{"formula": "Al2GaAs3", "sg": "I-4m2, no. 119", "xc": "SevenNet-0 (machine-learned potential)", "volume of the conventional unit cell (Z = 2) [Å³]": 283.1}
{"formula": "BaO", "sg": "P63/mmc, no. 194", "xc": "r²SCAN", "unit cell volume (Z = 2) [Å³]": 99.38}
{"formula": "AlGe2AsO8", "sg": "C2/c, no. 15", "xc": "r2SCAN+rVV10", "volume of the conventional unit cell (48 atoms) [Å³]": 428.2}
{"formula": "Ta4Co5Sb5", "sg": "I-4, no. 82", "xc": "r²SCAN", "unit-cell volume (28 atoms) [Å³]": 507.1}
{"formula": "RbSbF6", "sg": "R-3, no. 148", "xc": "BLYP", "remark": "doubtful: it relaxed to a cell whose proportions differ from the given one's by over 8%", "volume of the conventional unit cell (hexagonal axes, 24 atoms) [Å³]": 528.5}
{"formula": "TiPdSi2", "sg": "Pmc21, no. 26", "xc": "PET-OMAD-S (machine-learned potential)", "unit cell volume [Å³]": 115.7, "number of atoms in the cell": 8, "volume per atom [Å³]": 14.46}
{"formula": "Zr3TiC2Pb2", "sg": "P3m1, no. 156", "xc": "SOGGA11", "volume of the unit cell [Å³]": 145.7, "number of formula units Z": 1}
{"formula": "CsRb3Se2", "sg": "P-4m2, no. 115", "xc": "LDA", "unit cell volume [Å³]": 245.5, "number of formula units Z": 1}
{"formula": "MgZrF6", "sg": "Fm-3m, no. 225", "xc": "r2SCAN0", "conventional cell volume (Z = 4) [Å³]": 499.5}
{"formula": "YCuOTe", "sg": "P3m1, no. 156", "xc": "MACE-MPA-0 (machine-learned potential)", "cell volume [Å³]": 85.70, "number of atoms in the cell": 4}
{"formula": "ScPd6Au", "sg": "P4/mmm", "xc": "r²SCAN", "cell volume (Z = 1) [Å³]": 125.0, "volume per atom [Å³]": 15.63}
{"formula": "Rb2SiP2", "sg": "Ibam, no. 72", "xc": "r²SCAN", "cell volume V (Z = 4) [Å³]": 597.7}
{"formula": "GeInSbSe4", "sg": "I-4m2, no. 119", "xc": "SevenNet-0 (machine-learned potential)", "conventional cell volume (14 atoms) [Å³]": 369.8}
{"formula": "Mg2Cd4S4TeSe", "sg": "Cm, no. 8", "xc": "r²SCAN", "unit cell volume (24 atoms) [Å³]": 637.6, "volume per atom [Å³]": 26.56}
{"formula": "AcPdSi3", "sg": "I4mm, no. 107", "xc": "r²SCAN", "volume of the conventional unit cell [Å³]": 193.2, "number of atoms in the cell": 10}
{"formula": "anatase HfO2", "sg": "I41/amd", "xc": "SevenNet-l3i5 (machine-learned potential)", "cell volume (Z = 4) [Å³]": 169.9}
{"formula": "MgZnS2", "sg": "R3m", "xc": "PBEsol", "cell volume (hexagonal axes) [Å³]": 250.1, "number of formula units Z": 3}
{"formula": "Ba2Pb", "sg": "I4/mmm, no. 139", "xc": "r2SCAN+rVV10", "volume of the conventional unit cell (Z = 4) [Å³]": 537.5}
{"formula": "Ti2Pd6Pt", "sg": "C2/m, no. 12", "xc": "r²SCAN", "volume of the conventional unit cell (Z = 2) [Å³]": 268.4}
{"formula": "WMoRuNi", "sg": "Pmm2, no. 25", "xc": "SG4", "cell volume V (4 atoms) [Å³]": 54.97}
{"formula": "Tl3Mn2PaTe6", "sg": "C2/m, no. 12", "xc": "r2SCAN+rVV10", "unit cell volume (Z = 2) [Å³]": 754.3, "volume per atom [Å³]": 31.43}
{"formula": "C49 TiSi2", "sg": "Cmcm", "xc": "r²SCAN", "unit cell volume [Å³]": 169.9, "number of atoms in the cell": 12}
{"formula": "Pb3MgS4", "sg": "P4/mmm, no. 123", "xc": "PET-MAD-S 1.6 (machine-learned potential)", "cell volume (8 atoms) [Å³]": 199.6}
{"formula": "Zr3Ag3Cu2", "sg": "P-62m", "xc": "r²SCAN", "volume of the conventional unit cell (Z = 1) [Å³]": 145.6}
{"formula": "SrCoGe", "sg": "P4/nmm, no. 129", "xc": "r2SCAN+rVV10", "unit-cell volume [Å³]": 143.9, "number of atoms in the cell": 6, "volume per atom [Å³]": 23.98}
{"formula": "KRb3Pt2H4", "sg": "P-4m2, no. 115", "xc": "WC", "volume of the conventional unit cell [Å³]": 252.6, "number of formula units Z": 1}
{"formula": "Mo2WO9", "sg": "P-3m1, no. 164", "xc": "MACE-MPA-0 (machine-learned potential)", "conventional cell volume [Å³]": 171.7, "number of formula units Z": 1}
{"formula": "ScCuRhSi2", "sg": "I-4m2, no. 119", "xc": "PBEsol", "unit cell volume (10 atoms) [Å³]": 147.1}
{"formula": "TaNb3", "sg": "P2/m, no. 10", "xc": "PET-MAD-S 1.6 (machine-learned potential)", "conventional cell volume [Å³]": 72.93, "number of formula units Z": 1, "volume per atom [Å³]": 18.23}
{"formula": "YAlN2", "sg": "I41/amd, no. 141", "xc": "PBE", "unit-cell volume [Å³]": 192.9, "number of formula units Z": 4, "volume per atom [Å³]": 12.06}
{"formula": "Ga2AlN3", "sg": "R3, no. 146", "xc": "PET-MAD-S 1.6 (machine-learned potential)", "cell volume (hexagonal axes) [Å³]": 397.9, "number of atoms in the cell": 36}
{"formula": "Ga2PAs", "sg": "P3m1, no. 156", "xc": "LDA", "volume of the unit cell [Å³]": 83.24, "number of atoms in the cell": 4}